ordered PdSn0.5Ge0.5 in Pmn21, No. 31
functional: DFT-r2SCAN
reflectance at a wavelength of 450 nm: 59 %
reflectance at a wavelength of 550 nm: 60 %
reflectance at a wavelength of 633 nm: 59 %
reflectance at a wavelength of 650 nm: 59 %